Xe (Fm-3m)
functional: SevenNet-l3i5+D3(BJ) (machine-learned potential)
volume of the conventional unit cell: 249.6 Å³
number of atoms in the cell: 4

PdAl2 (Fm-3m)
functional: r²SCAN
volume of the conventional unit cell: 205.6 Å³
number of formula units Z: 4

Li2RhAl (F-43m)
functional: GGA-PBEsol
volume of the conventional unit cell: 209.1 Å³
number of formula units Z: 4

AgAu2In (F-43m)
functional: MACE-MPA-0 (machine-learned potential)
volume of the conventional unit cell: 303.8 Å³
number of formula units Z: 4

MnFeB2 (Imm2)
functional: LDA
volume of the conventional unit cell (Z = 2): 64.87 Å³
volume per atom: 8.109 Å³

K2Y4Sn2S11 (P4/ncc)
functional: r2SCAN+rVV10
volume of the conventional unit cell (76 atoms): 2071 Å³
volume per atom: 27.25 Å³

BaHfSe3 (Pbca)
functional: r²SCAN
volume of the conventional unit cell (Z = 8): 1160 Å³

PtTiTe3S (P3m1)
functional: HSE06+D3(BJ)
volume of the conventional unit cell: 137.8 Å³
number of atoms in the cell: 6